Computed values

[DFT-PBEsol] tetragonal TiPd₂Cu in I4/mmm, on the lattice of HfPd2Cu (remark: doubtful): Drude plasma frequency for light polarized along c = 4.419 eV
[DFT-r2SCAN] tetragonal BaNiGe in P4/nmm (remark: doubtful): Drude plasma frequency for light polarized along c = 1.886 eV